DFT results

1. Na2Al2GeSb (P4mm): vdW-DF3-opt2 average volume per atom 24 Å³/atom
2. KTlInTiCl6 (No. 146), under biaxial strain of +1% in the (11-20) plane: MACE-MPA-0 (machine-learned potential) average volume per atom 31 Å³/atom
3. Pt2In3 (No. 164): SevenNet-0 (machine-learned potential) average volume per atom 21 Å³/atom
4. LiGdAg15Al7B8O32 (No. 1): r²SCAN average volume per atom 11 Å³/atom